Calculated properties

Cs3BiO3 in P2_13 was studied in r²SCAN+rVV10, where its total magnetic moment equals 0.00 μB/formula unit.
Within r²SCAN, LaMg3 in Fm-3m is found to have a total magnetic moment of 0.00 μB/formula unit.
BiSc16Ge15O56 in R-3m was studied in r²SCAN (remark: the magnetic order is undecided), where its total magnetic moment equals 1.00 μB/formula unit.
CoNbF6 in R-3 was studied in r²SCAN+U+rVV10 (remark: the magnetic order is undecided), where its total magnetic moment equals 0.00 μB/formula unit.
ZnMo8O10 in I41md was studied in r²SCAN+rVV10, where its total magnetic moment equals 0.00 μB/formula unit.
MnCuAl2 in I4/mmm was studied in r²SCAN, where its total magnetic moment equals 0.00 μB/formula unit.
K2AgBi in P63/mmc was studied in r²SCAN+rVV10, where its total magnetic moment equals 0.00 μB/formula unit.
Within optB86b-vdW, CsGdHgSe3 in Cmcm (remark: in its own antiferromagnetic order) is found to have a total magnetic moment of 0.00 μB/formula unit.
Within r²SCAN, Ce3GeC in Pm-3m is found to have a total magnetic moment of 2.57 μB/formula unit.
Within GGA-PBE, rock-salt ScSb in Fm-3m is found to have a total magnetic moment of 0.00 μB/formula unit.
ZrCuSi2 in P4/nmm was studied in r²SCAN, where its total magnetic moment equals 0.00 μB/formula unit.
Within r²SCAN, Zn3As2 in Cmmm is found to have a total magnetic moment of 0.00 μB/formula unit.
germanium(IV) sulfide in I-42d was studied in r²SCANh, where its total magnetic moment equals 0.00 μB/formula unit.
Within r²SCAN+rVV10, Pt2SnVSe6 in P3m1 (remark: the magnetic order is undecided) is found to have a total magnetic moment of 1.38 μB/formula unit.
Within r²SCAN+rVV10, YBiO2Cl2 in P4mm is found to have a total magnetic moment of 0.00 μB/formula unit.
Within HSE, Mg2HfZrN4 in R-3m is found to have a total magnetic moment of 0.00 μB/formula unit.